First-principles data

tetragonal WOBr₃ (P4₂nm, no. 102); HSE; calculated band gap 1.27 eV